Simulation summary

Ti6RhP2 (space group P-62m)
functional: r2SCAN meta-GGA
mean atoms-in-molecules (AIM) charge on Ti: 1.09 e
mean atoms-in-molecules (AIM) charge on Rh: -2.46 e
mean atoms-in-molecules (AIM) charge on P: -2.03 e

triclinic Ba2UO10P2 (space group P-1)
functional: r2SCAN meta-GGA
modulus of rigidity: 20.6 GPa
elastic modulus: 53.9 GPa
Poisson's ratio (μ): 0.31
crystallographic density D_x: 5.12 g/cm³
bulk modulus under hydrostatic loading: 39.6 GPa
universal anisotropy factor A_U: 2.4

orthorhombic ZnRuNiTi (space group Pmmm)
functional: r2SCAN meta-GGA
NN Ni–Zn separation: 2.53 Å
NN Ti–Ru separation: 2.53 Å

tetragonal GaNi4La2P3 (space group P-4m2), (001) surface plane, outermost layer a half-occupied layer of Ni, subsurface La
functional: r2SCAN meta-GGA
vacuum work function: 3.47 eV

tetragonal GaMg2AgTe4 (space group I-42m), at 300 K
functional: r²SCAN+rVV10
frequency ω at which the normalized cumulative κ_L of 100 nm grains reaches 50%: 34 cm⁻¹
frequency ω at which the normalized cumulative κ_L of 100 nm grains reaches 90%: 86 cm⁻¹

tetragonal Au4Hf (space group I4/m)
functional: PET-OMAD-S (machine-learned potential)
remark: without LO-TO splitting
highest Γ-point phonon frequency: 139 cm⁻¹

Ca2Fe2O7 (space group Fd-3m)
functional: r²SCAN+U
largest local moment: 3.03 μB
saturation magnetic polarisation J_s: 0.57 T
Fermi-level spin polarization magnitude: 100 %
lowest energy among non-FM spin configurations, referenced to FM: 25 meV per magnetic atom

hexagonal RhScAs (space group P-62m)
functional: r2SCAN meta-GGA
single-crystal elastic constant C11: 246 GPa
single-crystal elastic constant C12: 97.1 GPa
single-crystal elastic constant C13: 127 GPa
single-crystal elastic constant C33: 230 GPa
single-crystal elastic constant C44: 68.7 GPa